Calculated properties

Aluminum replacing silicon in chalcopyrite magnesium silicon arsenide (optimal growth conditions for forming the defect) was studied in r²SCAN with HSE06 band edges (remark: further charges may be stable), where its defect formation energy at mid-gap equals 0.35 eV.
Within hybrid DFT (HSE06), CsYSnTe3 [#11] is found to have a theoretical band-gap energy of 1.4 eV.
Li2CuPa2S6 [#12] was studied in DFT (r2SCAN), where its absolute local spin moment on Pa including SOC equals 0.38 μB.
Within DFT (PBEsol), Fe5As (010) [#65] (thickness t = 5.9 Å) is found to have a magnetic moment per atom of 1.8 μB/atom.
Within DFT (r2SCAN), MgPd2In2 [#164] is found to have a cell volume per atom of 19 Å³/atom.
Within r²SCAN+rVV10, a film of LaRu2(100) on Si(100) is found to have a shortest distance across the interface of 2.32 angstrom and an interface dipole of -1.49 eV.
Within PBEsol with the coupling to phonons, MgTi4N5 [#71] is found to have an electronic heat capacity coefficient γel of 11.34 mJ/(mol K²).
Within r²SCAN+rVV10, a neutral cadmium vacancy defect (site 3 of 3) in CdSnO2 [#6] (24-site supercell) is found to have an avg. 1NN radial relaxation around the defect (+ outward, − inward) of 0.514 angstrom and a maximum displacement of a host atom from its unrelaxed position of 1.024 angstrom.